Calculated properties

monoclinic Y3Mg2In4 (C2/m, #12) by DFT-r2SCAN -> elastic constant C44 46.8 GPa, elastic constant C55 31.5 GPa, elastic constant C66 47.0 GPa, elastic constant C15 -5.8 GPa, elastic constant C25 3.4 GPa, elastic constant C35 -13.5 GPa